Computed values

r2SCAN run on cubic Pd7Fe (Fm-3m, #225) finished: conventional cell volume (Z = 4) = 470.1 Å³